Computed values

With DFT-LDA, we obtain for monoclinic MgZn₅S₂Se₄ (Cm) a unit-cell volume (24 atoms) of 513.4 Å³.
With r2SCAN meta-GGA, we obtain for Ca2NiH6 (I4/mmm) a unit-cell volume of 163.8 Å³ and a number of atoms in the cell of 18.
With MACE-MPA-0 (machine-learned potential), we obtain for orthorhombic Ta₃Mn₃Co₃AlGa₂ (Imm2) a unit-cell volume (24 atoms) of 318.0 Å³.
With GGA-PBEsol, we obtain for monoclinic VPt₇Si₅Ge₃ (Pm) a unit-cell volume of 243.7 Å³ and a number of atoms in the cell of 16.
With HSE06 hybrid DFT, we obtain for WNi5Al4 (P4/mmm) a unit-cell volume of 119.4 Å³, a number of atoms in the cell of 10 and a volume per atom of 11.94 Å³.
With r2SCAN meta-GGA, we obtain for tetragonal Y-Au-Al compound YAu₂Al₂ (I4/mmm) a unit-cell volume of 196.5 Å³ and a number of formula units Z of 2.
With PET-OMAD-S (machine-learned potential), we obtain for Sc3Zr (P4/mmm) a unit-cell volume (4 atoms) of 92.33 Å³.
Calculations on trigonal zinc zirconium sulfide Zn₂ZrS₄ (P3̄1m) with r²SCAN+rVV10 yield a unit-cell volume of 442.5 Å³ and a number of formula units Z of 3.
Calculations on NaReO4 (I41/a) with GGA-PBEsol yield a unit-cell volume (24 atoms) of 334.6 Å³.
Calculations on monoclinic SrLaGaSnO₆ (P2₁) with r2SCAN meta-GGA yield a unit-cell volume (20 atoms) of 251.2 Å³.
With mBEEF, we obtain for monoclinic Mg-Hg-Rh-Ni compound MgHg₃RhNi (C2/m) a unit-cell volume of 237.8 Å³, a number of formula units Z of 2 and a volume per atom of 19.81 Å³.
Calculations on Sr3CaMg8 (P3m1) with PET-MAD-S 1.6 (machine-learned potential) yield a unit-cell volume (12 atoms) of 375.2 Å³.
With DFT-LDA, we obtain for fluorite-type SnO₂ a unit-cell volume (Z = 4) of 128.3 Å³.
Calculations on tetragonal In₂AlNAs₂ (I4̄m2) with r2SCAN meta-GGA yield a unit-cell volume (Z = 2) of 261.1 Å³.
Calculations on stage-1 LiC₆ with r2SCAN meta-GGA yield a unit-cell volume of 59.15 Å³ and a number of atoms in the cell of 7.
With r2SCAN meta-GGA, we obtain for trigonal cesium sodium sulfide CsNa₅S₃ (P3̄m1) a unit-cell volume (18 atoms) of 483.5 Å³.
Calculations on orthorhombic Nb-Au compound Nb₄Au (Fmmm) with r2SCAN meta-GGA yield a unit-cell volume (Z = 4) of 355.1 Å³.
With DFT-LDA, we obtain for cubic Zr (Fm3̄m) a unit-cell volume (4 atoms) of 86.33 Å³.
Calculations on rhombohedral lead magnesium iodide PbMg₂I₆ (R3m) with DFT-LDA yield a unit-cell volume (hexagonal axes) of 926.3 Å³, a number of formula units Z of 3 and a volume per atom of 34.31 Å³.
Calculations on orthorhombic Ba-Pd-Bi compound BaPdBi₂ (Cmcm) with GGA-PBEsol yield a unit-cell volume (Z = 4) of 481.4 Å³.
Calculations on the zinc selenide ZnSe with Stillinger-Weber (force field) yield a unit-cell volume of 182.2 Å³ and a number of formula units Z of 4.
Calculations on orthorhombic barium gold hafnium sulfide BaAu₂HfS₄ (I222) with PET-OMAD-S (machine-learned potential) yield a unit-cell volume of 393.9 Å³ and a number of formula units Z of 2.
Calculations on RbTa8B2Te8 (P4/m) with r2SCAN meta-GGA yield a unit-cell volume of 503.9 Å³ and a number of atoms in the cell of 19.
Calculations on rhombohedral sodium copper telluride NaCu₃Te₂ (R3̄m) with GGA-PBEsol (remark: doubtful: this method may have relaxed the cell to another structure than the given one) yield a unit-cell volume (hexagonal axes, 18 atoms) of 363.4 Å³ and a volume per atom of 20.19 Å³.